DFT results

According to r2SCAN+rVV10, Bi$_{3}$SbS$_{6}$ in Pm, monoclinic has a cell volume of 517.2 Å³ and a number of formula units Z of 2.

According to DFT-PBE, rock-salt SrTe in Fm$\bar{3}$m, cubic has a volume of the unit cell (Z = 4) of 304.1 Å³.

At the mBEEF level, HgAsP in I2$_{1}$2$_{1}$2$_{1}$, orthorhombic shows a unit-cell volume of 291.8 Å³, a number of atoms in the cell of 12 and a volume per atom of 24.32 Å³.

At the PET-MAD-S 1.6 (machine-learned potential) level, Zn$_{5}$SeTe$_{4}$ in I$\bar{4}$, tetragonal shows a unit cell volume of 545.6 Å³ and a number of formula units Z of 2.

At the DFT (r2SCAN) level, CsMg$_{2}$RhTa$_{3}$O$_{11}$(OH) in P$\bar{1}$, triclinic shows a volume of the conventional unit cell of 511.6 Å³, a number of formula units Z of 2 and a volume per atom of 12.79 Å³.

According to DFT (r2SCAN), Pd6Cu5Au in Cmmm has a volume of the unit cell of 331.4 Å³, a number of atoms in the cell of 24 and a volume per atom of 13.81 Å³.

According to PET-MAD-S 1.6 (machine-learned potential), Zr$_{3}$GeO$_{8}$ in I$\bar{4}$2m, tetragonal has a volume of the unit cell of 263.7 Å³ and a number of formula units Z of 2.

According to DFT (r2SCAN), Sc2GaB2 in P4/mbm has a unit-cell volume (10 atoms) of 132.7 Å³ and a volume per atom of 13.27 Å³.